First-principles data

VO in P6₃mc by DFT-PBEsol → unit cell volume 39.76 Å³, number of formula units Z 2
Al₂BeGeO₆ in Pnma by DFT (r2SCAN) → unit cell volume 338.8 Å³, number of atoms in the cell 40